Calculated properties

Q: What does DFT-r2SCAN give for AlHf$_2$SbN$_2$ [P6$_3$/mmc]?
A: The volume of the unit cell is 163.4 Å³ and the number of formula units Z is 2.

Q: What does DFT-r2SCAN give for V$_6$C$_3$N [R3]?
A: The unit cell volume (hexagonal axes) is 301.5 Å³ and the number of formula units Z is 3.

Task: estimate the MACE-MPA-0+D3(BJ) (machine-learned potential) result for HgZn5S6 [P3m1].
Answer: cell volume 245.6 Å³ and number of atoms in the cell 12

Task: estimate the r²SCAN+rVV10 result for Y2Co3Al [R-3m].
Answer: unit cell volume (hexagonal axes) 280.3 Å³ and number of atoms in the cell 18